Computed values

Rb2LiU2S6 (C2/m) was studied in r²SCAN+rVV10, where its energy above hull equals 17 meV/atom, its cohesive energy equals 4.74 eV/atom, its density equals 4.44 g/cm³ and its formation energy with spin-orbit coupling equals -1.683 eV/atom. Within DFT (PBEsol), Mn5In2Al (I4/mmm) is found to have a shear modulus (Hill average) of 68.60 GPa, a Young's modulus (Hill average) of 177.2 GPa, an elastic constant C11 of 219.6 GPa, an elastic constant C12 of 113.0 GPa, an elastic constant C13 of 108.9 GPa and an elastic constant C33 of 183.3 GPa. TlAgFe2Br8 (C2/m) was studied in r²SCAN+U+rVV10, where its sizes of spin moments (with spin-orbit coupling, Fe) equals 3.86 μB. Within r²SCAN+U+rVV10, Sn2VBr6 (P2_1/c) is found to have an energy of formation of -0.95 eV per atom. Ba8RhAu2Sn (P2/m) was studied in DFT (r2SCAN), where its field gradient Vzz (Rh) equals -2.56 ×10²¹ V/m², its field gradient Vzz (Sn) equals 14.2 ×10²¹ V/m² and its field gradient's asymmetry (Sn) equals 0.72. Within DFT (r2SCAN), Ce4ThO10 (I4/m) is found to have an elastic constant (C16) of 33.2 GPa. Within DFT (r2SCAN), a random alloy of Ag3As0.25P0.75O4 (P-43n) (remark: The cell didn't keep the structure that is given, since the atoms of one kind of site moved 0.28 Å together, so its values are those of a distorted form) is found to have an energy of formation of -1.10 eV per atom. Within phonons at Γ and the response to a field (r²SCAN), Mg2Te3O8 (C2/c) is found to have a static permittivity, as AMSET was given it of 14.9 and a polar phonon's effective energy of 57 meV.